Simulation summary

DFT-r2SCAN gives CaAu3Ga2 (P63/mmc, hexagonal) an energy above the convex hull of 52 meV/atom, a cohesive energy of 3.50 eV/atom, a density of states at the Fermi energy of 0.28 per eV per atom, an unrenormalized Sommerfeld coefficient γ_0 of 4.02 mJ/(mol K²), a density ρ of 11 g/cm³ and a spin-orbit-corrected formation energy per atom of -0.504 eV/atom. DFT-r2SCAN predicts that BaSrPdSi3 (Fmmm, orthorhombic) has an energy above the convex hull of 6 meV/atom, a cohesive energy of 4.32 eV/atom, a density of states at the Fermi energy of 0.42 per eV per atom, an unrenormalized Sommerfeld coefficient γ_0 of 5.88 mJ/(mol K²) and a density ρ of 4.68 g/cm³. DFT-r2SCAN predicts that Au6SnSb2 (Fdd2, orthorhombic) has an energy above the convex hull of 69 meV/atom, a cohesive energy of 3.19 eV/atom, a density of states at the Fermi energy of 0.32 per eV per atom, an unrenormalized Sommerfeld coefficient γ_0 of 6.84 mJ/(mol K²), a density ρ of 13 g/cm³ and a spin-orbit-corrected formation energy per atom of 0.025 eV/atom. DFT-r2SCAN gives BaIn (I4/mmm, tetragonal) an energy above the convex hull of 7 meV/atom, a cohesive energy of 2.79 eV/atom, a density of states at the Fermi energy of 0.77 per eV per atom, an unrenormalized Sommerfeld coefficient γ_0 of 3.66 mJ/(mol K²) and a density ρ of 5.58 g/cm³.